Computed values

Q: What does r2SCAN give for B2 PdAl (1 0 0) (half a plane of Al termination above Pd)?
A: The E_surf is 1.9 J/m^2.

Q: What does r2SCAN+rVV10 give for La2PdSb2 (10-10) (space group No. 186) (Sb (out of La2Sb) termination above 2 La (out of La2Sb) and Pd2Sb2)?
A: The E_surf is 1.1 J/m^2.

Task: estimate the r2SCAN+rVV10 result for CaBi4S7 (2 0 -3) (space group No. 8).
Answer: E_surf 0.5 J/m^2

Q: What does r2SCAN give for TiTcGe (11-21) (space group No. 189)?
A: The E_surf is 2.2 J/m^2.